cubic Mg₃CdIr₄Rh₄Al₄ [P-43m] was studied in SOGGA, where its cell volume V equals 223.1 Å³ and its number of formula units Z equals 1.
Within r2SCAN, HfPo [P63/mmc] is found to have a cell volume V of 101.5 Å³ and a number of atoms in the cell of 4.
Within r2SCAN, orthorhombic Ba-Pd-In compound Ba₂Pd₄In₅ [Fmmm] is found to have a cell volume V (Z = 4) of 1112 Å³.
orthorhombic ScBi₃Se₂Te₄ [Imm2] was studied in PET-MAD-S 1.6 (machine-learned potential), where its cell volume V (20 atoms) equals 626.5 Å³.
FeIn2Th4RuAs2O10 [P-4m2] was studied in r2SCANh, where its cell volume V equals 328.2 Å³ and its number of formula units Z equals 1.
MgRhB4 [Cmmm] was studied in LDA, where its cell volume V (24 atoms) equals 217.7 Å³.
rhombohedral strontium gold phosphide Sr₂AuP [R3m] was studied in r2SCAN+D4, where its cell volume V (hexagonal axes, 12 atoms) equals 378.6 Å³.
Within MACE-MPA-0 (machine-learned potential), tetragonal strontium lithium oxide SrLi₂O₂ [I4₁/amd] is found to have a cell volume V (20 atoms) of 282.1 Å³.
Within r2SCAN, rhombohedral Sr-Co-Ni compound SrCoNi₂ [R-3m] is found to have a cell volume V (hexagonal axes, 12 atoms) of 223.2 Å³ and a volume per atom of 18.60 Å³.
orthorhombic Ca₈BiAsTe₄Br₂ [C222] was studied in PET-OMat-S (machine-learned potential), where its cell volume V equals 1010 Å³, its number of atoms in the cell equals 32 and its volume per atom equals 31.57 Å³.
Al4Ru2CoCu [Amm2] was studied in r2SCAN, where its cell volume V (16 atoms) equals 204.0 Å³.
Within LDA, tetragonal gold cadmium iodide Au₂CdI₄ [P-42m] is found to have a cell volume V of 236.0 Å³ and a number of formula units Z of 1.
Within GFN1-xTB (tight binding), diamond-cubic Ge is found to have a cell volume V (8 atoms) of 195.2 Å³.
monoclinic MgCu₂InGaS₅ [Cm] was studied in r2SCAN+D3(BJ), where its cell volume V (Z = 2) equals 401.6 Å³.
monoclinic titanium tin oxide TiSnO₄ [Pm] was studied in r2SCAN, where its cell volume V equals 136.6 Å³, its number of formula units Z equals 2 and its volume per atom equals 11.38 Å³.
Within HSE06+D3, CuGe2P3 [Cmc21] is found to have a cell volume V (Z = 4) of 444.5 Å³.